DFT results

crystal & symmetry & system & theory & result \\
\hline
Ir2HfCa & P4/mmm & - & DFT-r2SCAN & atomic volume 19 Å^3/atom \\
CuAg4 & I4/m & (100) slab, 9.5 Å thick film & DFT-PBEsol & surface energy σ 1.3 J/m^2 \\